DFT results

Q: What does PBEsol give for CoSi (space group No. 225)?
A: The unit cell volume is 97.99 Å³ and the number of atoms in the cell is 8.

Task: estimate the PBE+D3 result for ordered LiBa0.5Sr0.5B3S6 (space group No. 1).
Answer: unit cell volume (22 atoms) 468.5 Å³ and volume per atom 21.30 Å³

Task: estimate the r2SCAN result for RhZrAs (space group No. 62).
Answer: unit cell volume (12 atoms) 198.1 Å³

Q: What does WC give for Te (space group No. 148) (remark: doubtful: it relaxed to a cell whose proportions differ from the given one's by over 8%)?
A: The unit cell volume (hexagonal axes) is 612.0 Å³ and the number of atoms in the cell is 18.

Task: estimate the r2SCAN result for AgScS2 (space group I41md).
Answer: unit cell volume (16 atoms) 314.6 Å³ and volume per atom 19.66 Å³

Q: What does r2SCAN give for NiW3 (space group No. 11)?
A: The unit cell volume is 1048 Å³ and the number of atoms in the cell is 72.

Task: estimate the PET-OMAD-S (machine-learned potential) result for Pb2ScAsS6 (space group No. 225).
Answer: unit cell volume 878.6 Å³ and number of atoms in the cell 40

Q: What does r2SCAN give for Sr2AgGe3 (space group Fmmm)?
A: The unit cell volume (48 atoms) is 1212 Å³.

Task: estimate the PBE result for Cu6BrCl5 (space group No. 157).
Answer: unit cell volume 246.3 Å³ and number of atoms in the cell 12

Task: estimate the r2SCAN result for Fe4ZrP2 (space group No. 136).
Answer: unit cell volume (14 atoms) 179.8 Å³

Task: estimate the PET-OMat-S (machine-learned potential) result for Mn2Ga2Ca4O11 (space group No. 123) (remark: not the ground state).
Answer: unit cell volume (Z = 1) 222.8 Å³ and volume per atom 11.73 Å³

Task: estimate the PBEsol result for NiCo6Ru (space group No. 123).
Answer: unit cell volume 85.35 Å³ and number of formula units Z 1

Q: What does PBEsol give for VAgF6 (space group No. 148)?
A: The unit cell volume (hexagonal axes) is 340.7 Å³, the number of formula units Z is 3 and the volume per atom is 14.20 Å³.

Task: estimate the rev-vdW-DF2 result for Ga2TeSe (space group P3m1).
Answer: unit cell volume 221.8 Å³ and number of formula units Z 2

Q: What does PBE give for BiK3O4 (space group No. 13)?
A: The unit cell volume is 289.9 Å³ and the number of atoms in the cell is 16.

Q: What does TPSS give for rock-salt InSb (space group Fm-3m)?
A: The unit cell volume (Z = 4) is 227.1 Å³.